Computed values

CsOsCl6 (space group R-3m), 189Os Mössbauer spectrum / r²SCAN+rVV10 / δ(Os) relative to the ¹⁸⁹Ir source 0.16 mm/s
In<sub>7</sub>As<sub>5</sub>Sb<sub>2</sub> (space group I-4m2, no. 119) / AM05 / formation energy from the elements -0.16 eV/atom
MnNiCuZn (space group F-43m) / r²SCAN / magnetisation μ<sub>0M</sub> 1.01 T / Fermi-level spin polarization -32 %
amorphous 78.8HfO<sub>2</sub>-21.2Al<sub>2</sub>O<sub>3</sub> (mol%) / r²SCAN+rVV10 (remark: a learned potential made the glass) / electronic dielectric constant 3.90 / zero-frequency dielectric constant 16.5
Ca<sub>6</sub>Ge<sub>2</sub>O (space group Fm-3m, no. 225) / HSE06 / high-frequency relative permittivity 13.9 / optical index n 3.73 / n<sub>max</sub> − n<sub>min</sub> 0.000 / reflectance in the transparent region below the gap 0.333 / high-frequency polarizability α<sub>∞</sub> 42.4 Å³ per formula unit
Y3NiPd2In3 (space group P-62m) / r²SCAN / mean imaginary part of the interband dielectric function from 800 to 2500 nm 27
InAl<sub>2</sub>P<sub>2</sub>As (space group I-4m2, no. 119) / PBEsol / directionally averaged hole effective mass (harmonic mean) 0.245 mₑ / Voigt–Reuss–Hill shear modulus 38.72 GPa / Young's modulus (Voigt–Reuss–Hill average) 99.11 GPa / stiffness matrix element C11 135.3 GPa / stiffness matrix element C12 33.11 GPa
Tl2MgGeCl6 (space group R-3) / r²SCAN+rVV10 / nearest-neighbour Mg–Cl distance 2.49 Å / nearest-neighbour Ge–Cl distance 2.63 Å / nearest-neighbour Tl–Cl distance 3.20 Å
PtPdAl<sub>3</sub> (space group P-3m1, no. 164), disordered solid solution / r²SCAN / mixing energy -1.6 meV per atom / interaction parameter Ω -0.016 eV per shared site / volumetric mass density 7.98 g/cm3 / excess volume relative to Vegard's law 0.0 %
CuTe<sub>3</sub> (space group Im-3m, no. 229) / r²SCAN+rVV10 / plasma frequency for light polarized along a 6.94 eV / ħω_p,b 6.94 eV / c-axis plasma frequency 6.94 eV / max. eigenvalue of the ω<sub>p</sub> tensor 6.94 eV
CeSiO4 (space group I41/amd), P on Si's site, in the growth that favours it most / r²SCAN with HSE06 band edges (remark: further charges may be stable; Its formation energy is below zero at every Fermi level, so either the crystal takes up this defect in bulk, or a competing phase that would limit it isn't listed) / defect formation energy ΔH<sub>D</sub>,q (q = +1, E<sub>F</sub> = E<sub>V</sub>) -2.77 eV / defect formation energy ΔH<sub>D</sub>,q (q = 0, E<sub>F</sub> = E<sub>V</sub>) -0.35 eV
Mg<sub>2</sub>Zn<sub>3</sub>SeS<sub>4</sub> (space group I-4m2, no. 119), Zn-site Al (Al<sub>Zn</sub>), 2a (0, 0, 0) / HSE06 / ε(+/0) − E<sub>v</sub> 3.48 eV / E<sub>c</sub> − ε(+/0) 0.05 eV
Y2O2(O2) (space group C2/m), Y vacancy / r²SCAN with HSE06 band edges (remark: further charges may be stable) / luminescence band width at 300 K for capture of an electron by the defect with charge -2 0.83 eV
La<sub>2</sub>MgRh<sub>4</sub>Sb<sub>3</sub> (space group P-4m2, no. 115) / r²SCAN / real part ε<sub>1</sub> of the complex permittivity for 633 nm light 4.3 / imaginary part of the relative permittivity at 633 nm 15
CaB<sub>2</sub>S<sub>3</sub>O<sub>13</sub> (space group P2<sub>1</sub>/m, no. 11), p-type transport / r²SCAN + SOC (remark: The holes are so heavy that they may hop rather than move in bands, which the calculation assumes) / (S²σ/τ)_max at T = 300 K 7.5 ×10¹⁰ W/(m K² s)
ZrRu<sub>6</sub>P<sub>4</sub> (space group P-6m2, no. 187) / r²SCAN / ρ<sub>ab</sub> (phonon-limited, 300 K) 111.0 μΩ·cm / phonon contribution to the c-axis resistivity at 300 K 31.55 μΩ·cm / e-ph coupling constant 0.522 / electron mean free path at 300 K 4.497 nm